{"compound": "Ba-Pd-Pt-Sn compound Ba₂PdPt₄Sn₃", "space_group": "P-4m2", "method": "r2SCAN", "wavelength (dip in reflectance) [nm]": 670, "reflectance (dip in reflectance) [%]": 50}
{"compound": "tungsten oxide W₉O₂₅", "space_group": "P2/m", "method": "HSE06", "largest atomic moment [μB]": 0.24, "magnetisation [T]": 0.04}
{"compound": "Ag2CuAsO4", "space_group": "P1", "system": "electrons", "method": "r2SCAN + SOC", "remark": "The undoped crystal's own electrons and holes change the coefficient by 10 μV/K or more up to 10¹⁸ per cm³ at 300 K, up to 10¹⁹ at 600 K and up to 10²⁰ at 900 K, and the second set's often at heavier doping and lower temperature too. Those values hang on the gap, and on giving electrons and holes the same relaxation time. r2SCAN usually makes a gap too narrow. HSE06 gives these bands a gap of 1.07 eV", "Seebeck coefficient at 300 K (doping 1e+18 per cm³) [μV/K]": -497, "Seebeck coefficient at 300 K (doping 1e+19 per cm³) [μV/K]": -331, "Seebeck coefficient at 300 K (doping 1e+20 per cm³) [μV/K]": -142, "Seebeck coefficient at 300 K (doping 1e+21 per cm³) [μV/K]": -26}
{"compound": "spinel CdLu₂Se₄", "method": "r2SCAN+rVV10", "bulk modulus [GPa]": 63}